DFT results

- cubic indium nitride, (111) face: r²SCAN γ_surf 2.17 J m-2
- Cu4BaP2 (R-3m), (0001) face: r²SCAN γ_surf 0.90 J m-2
- BaCrO4 (barium chromate) (I4_1/a), (001) face, no spin: r²SCAN γ_surf 0.40 J m-2
- Sc2Cu3Zn8Al6 (R-3m), (11-20) surface: GGA-PBEsol γ_surf 1.23 J m-2
- SnTaTi2 (P4/mmm), (110) face, 9.6 Å film: DFT-LDA (remark: doubtful: it includes the strain energy of another functional's geometry) γ_surf 1.92 J m-2
- KNaPdS2 (Cmc21), (010) surface, 11.0 Å film: r²SCAN γ_surf 0.57 J m-2
- CsRbTe3 (Cmc21), (110) surface, 13.7 Å film: HSE γ_surf 0.12 J m-2
- TaTiSr2O6 (Fm-3m), (210) face: r²SCAN γ_surf 1.64 J m-2
- NaBa3TaO6 (R-3c), (12-32) surface: r²SCAN γ_surf 0.94 J m-2
- orthorhombic SRO, (001) face, top layer 2 O, then O: r²SCAN γ_surf 1.35 J m-2
- AgCu (P4/nmm), (100) surface, 8.5 Å film: r²SCAN γ_surf 1.32 J m-2
- W3AlN5 (Pmn2_1), (011) face: r²SCAN γ_surf 2.58 J m-2
- La11InGa20O48 (F222), (100) surface: r²SCAN γ_surf 1.32 J m-2
- Au3Os5Ta24 (Im-3), (111) face: r²SCAN γ_surf 3.00 J m-2
- BaAs2O6 (C2/c), (021) surface, ending in 3 O over O: r²SCAN γ_surf 0.49 J m-2
- MnBi (P4/nmm), (211) surface: r2SCAN+rVV10 γ_surf 0.26 J m-2
- AlGeTe3 (P-31m), (0001) face: r2SCAN+D4 γ_surf 0.11 J m-2
- Ti3P-type Ta3Si, (210) face: r²SCAN γ_surf 2.77 J m-2
- ThNd (R-3m), (10-11) face: r²SCAN γ_surf 1.06 J m-2
- BiBeCs4As (P2_1/m), (001) face: r2SCAN+rVV10 γ_surf 0.18 J m-2
- ordered Sc3Ru4In0.8Ga0.2 (I4/m), (101) face: r²SCAN γ_surf 1.92 J m-2
- WCs2OF6 (Cc), (100) face: r²SCAN (remark: perhaps lowered by a distortion) γ_surf 0.21 J m-2
- Ga3Co4Ge (R3), (11-20) face: r²SCAN γ_surf 1.72 J m-2
- alpha-WLa2O6, (011) face: r²SCAN (remark: perhaps lowered by a distortion) γ_surf 0.85 J m-2
- Ba5Sn2O9 (C2), (101) surface: r²SCAN γ_surf 0.61 J m-2
- Th3Mn (Cmcm), (023) surface: r²SCAN γ_surf 1.12 J m-2
- W2HfCs2TeO12 (C2/m), (12-1) face: r²SCAN γ_surf 0.91 J m-2
- Sr2ZnTaO6 (R-3), (10-14) surface: r2SCAN+D3 γ_surf 1.04 J m-2
- VNiSi (Pnma), (210) surface, ending in Si over V: r²SCAN γ_surf 2.23 J m-2
- In4MgCa3 (P4/mmm), (110) face, 13.1 Å film: MACE-MPA-0 (machine-learned potential) (remark: doubtful: the cell's symmetry or starting geometry may have kept it from a lower structure) γ_surf 0.52 J m-2
- AlAgSeS (Cc), (110) face: r2SCAN+rVV10 γ_surf 0.58 J m-2
- HfAs (Cmcm), (110) face, 10.0 Å film: r2SCAN+SOC (remark: doubtful: it includes the strain energy of another functional's geometry) γ_surf 1.60 J m-2